First-principles data

Task: estimate the HSE06 + SOC result for HgZnTe2 in P-4m2, no. 115.
Answer: intrinsic S at T = 600 K (DOS scattering model) -575 μV/K and intrinsic S at T = 900 K (DOS scattering model) -383 μV/K